Computed values

hexagonal SrCo2Al9 (P6/mmm), dilute In solute by DFT (r2SCAN) (remark: it replaces Al; with a chemical potential of -0.35 eV for the replaced atom) → heat of solution from its element -0.01 eV